First-principles data

Nb2Se [C2/m] by r2SCAN (remark: without LO-TO splitting) => highest Γ-point phonon frequency 252 cm-1
GaNiS2 [P-4m2] by HSE06 => calculated band gap E_g 1.1 eV